DFT results

[HSE06] AgInTeSe in I2₁2₁2₁: cell volume (Z = 4) = 498.3 Å³, volume per atom = 31.14 Å³
[PBEsol] Y₃Ru₂Cu in P4/mmm: cell volume (Z = 1) = 116.3 Å³
[PET-MAD-S 1.6 (machine-learned potential)] HfWO₄ in Cmmm: cell volume = 143.3 Å³, number of atoms in the cell = 12, volume per atom = 11.94 Å³
[PET-OMAD-S (machine-learned potential)] Ge₂CSi₇ in Cm: cell volume (Z = 2) = 360.6 Å³, volume per atom = 18.03 Å³
[MACE-MPA-0 (machine-learned potential)] CuZn₇O₈ in Amm2: cell volume (32 atoms) = 396.7 Å³
[PBEsol] FeRhCoSi in F-43m: cell volume (Z = 4) = 188.4 Å³
[rev-vdW-DF2] GaAlTeSe₂ in Cc: cell volume = 540.6 Å³, number of atoms in the cell = 20, volume per atom = 27.03 Å³
[PET-OMAD-S (machine-learned potential)] Sc₂In₃AlN₆ in C2/m: cell volume (24 atoms) = 273.3 Å³
[AM05] tetragonal CsAuI₃ perovskite: cell volume (Z = 4) = 851.4 Å³, volume per atom = 42.57 Å³
[r²SCAN] Ta3NbGa2 in Amm2: cell volume = 204.5 Å³, number of formula units Z = 2, volume per atom = 17.04 Å³
[MS1] Ca₂OSe in P4/nmm: cell volume (8 atoms) = 170.2 Å³
[vdW-DF2] Cs₂SrZn₂S₄ in C2/m: cell volume = 545.8 Å³, number of atoms in the cell = 18
[PBEsol] TiMoRu3Ir3 in P4mm: cell volume = 112.1 Å³, number of atoms in the cell = 8
[r2SCAN+rVV10] C₈H₁₂CdN₆S₄ in P2₁/c: cell volume = 736.6 Å³, number of formula units Z = 2, volume per atom = 11.88 Å³
[rev-vdW-DF2] PbGeS₂ in P2₁/m: cell volume (Z = 2) = 189.8 Å³
[PBEsol] Hf₂Ti₂CN₃ in Cmmm: cell volume = 170.9 Å³, number of atoms in the cell = 16
[r2SCAN+rVV10] Ra₃TiS₅ in I4/mcm: cell volume (Z = 4) = 1053 Å³
[rVV10] Hf₃V₂Se₉Te in P3m1: cell volume = 367.0 Å³, number of atoms in the cell = 15
[r²SCAN] SrZn₂ in P6/mmm: cell volume = 75.00 Å³, number of formula units Z = 1
[r²SCAN] Nb₂SiBAs₂ in P-4m2: cell volume (Z = 1) = 89.04 Å³
[r²SCAN] Sc₆Co₂Si in Immm: cell volume = 684.4 Å³, number of atoms in the cell = 36
[PET-OMat-S (machine-learned potential)] Co2CuAl3 in C2/m: cell volume = 152.8 Å³, number of atoms in the cell = 12
[PBEsol] PdPbS in Pca2₁: cell volume = 241.7 Å³, number of atoms in the cell = 12
[MS2] simple cubic Bi in Pm-3m: cell volume (1 atom) = 33.25 Å³, volume per atom = 33.25 Å³
[PBEsol] TaNb₃CN in Cm: cell volume = 163.0 Å³, number of atoms in the cell = 12
[r²SCAN] Sr₃AsN in Pm-3m: cell volume = 131.6 Å³, number of atoms in the cell = 5, volume per atom = 26.32 Å³
[PBE+D3(BJ)] TiSSe in P3m1: cell volume = 57.87 Å³, number of formula units Z = 1, volume per atom = 19.29 Å³
[r²SCAN] IrBe₂Al in Fm-3m: cell volume (16 atoms) = 175.4 Å³
[PBEsol] In5AlP4Bi2 in P3m1: cell volume = 337.9 Å³, number of formula units Z = 1
[PBEsol] Ta4VWMn2 in P4/mmm: cell volume = 120.0 Å³, number of atoms in the cell = 8, volume per atom = 15.00 Å³
[r2SCAN+U+rVV10] HgNiCl₅ in C2/c: cell volume (28 atoms) = 639.8 Å³, volume per atom = 22.85 Å³
[SevenNet-l3i5 (machine-learned potential)] TlAlMo₂O₈ in P-3m1: cell volume (12 atoms) = 211.9 Å³